CsFe2Sb2O7 [P1] | r2SCAN+U | calculated density: 4.73 g/cc | E_compound − E_competing phases: 92 meV per atom
Cs2Fe2AuO3 [P6_3] | r2SCAN | calculated density: 5.43 g/cc | atomization energy per atom: 4.08 eV atom⁻¹
Ge4P3H7 [R3] | r2SCAN | calculated density: 2.44 g/cc | atomization energy per atom: 2.95 eV atom⁻¹
BaBiPo2Te [P4/nmm] | rev-vdW-DF2 | calculated density: 7.87 g/cc | density of states at the Fermi level: 0.34 per eV per atom
Mn15V2O20 [P-4] | r2SCAN+U | calculated density: 4.00 g/cc | E_compound − E_competing phases: 52 meV per atom
BaRhF7 [P-1] | r2SCAN | calculated density: 4.18 g/cc | E_compound − E_competing phases: 13 meV per atom | atomization energy per atom: 4.01 eV atom⁻¹
Ta4Te [P4/nmm] | PBE | calculated density: 13.55 g/cc | atomization energy per atom: 7.12 eV atom⁻¹ | density of states at the Fermi level: 0.73 per eV per atom
Heusler Pd2HfAl | r2SCAN | calculated density: 10.67 g/cc | E_compound − E_competing phases: -2 meV per atom | atomization energy per atom: 5.37 eV atom⁻¹ | density of states at the Fermi level: 0.55 per eV per atom
Li3Cr5MoF18 [P321] | r2SCAN+U | calculated density: 3.80 g/cc
K2MgCrF6 [P4/mmm] | r2SCAN+U | calculated density: 3.28 g/cc | E_compound − E_competing phases: 37 meV per atom
Sc4Co2Cd2In3 [P2/m] | r2SCAN | calculated density: 6.44 g/cc | E_compound − E_competing phases: 34 meV per atom | atomization energy per atom: 3.54 eV atom⁻¹ | density of states at the Fermi level: 0.57 per eV per atom
NiPdAs [P-62m] | r2SCAN | calculated density: 9.64 g/cc | atomization energy per atom: 4.18 eV atom⁻¹ | density of states at the Fermi level: 0.62 per eV per atom; vs experimental value: NiPdAs (majakite): density 10.5 g/cm³ (calculated from cell, X-ray)
TiPtSi [Pnma] | r2SCAN | calculated density: 10.17 g/cc | atomization energy per atom: 6.08 eV atom⁻¹ | density of states at the Fermi level: 0.14 per eV per atom
Ca2CoRu3B4 [P-4m2] | r2SCAN | calculated density: 5.43 g/cc | atomization energy per atom: 5.63 eV atom⁻¹ | density of states at the Fermi level: 0.33 per eV per atom
Ca2IrSi [Amm2] | r2SCAN | calculated density: 5.17 g/cc | atomization energy per atom: 4.63 eV atom⁻¹ | density of states at the Fermi level: 0.44 per eV per atom
LiNiO2 (lithium nickel oxide) [P2_1/c] | r2SCAN+U+rVV10 | calculated density: 4.89 g/cc | E_compound − E_competing phases: 7 meV per atom; vs experimental value: LiNiO2 (rhombohedral CsCl2I type, R-3m): density 4.81 g/cm³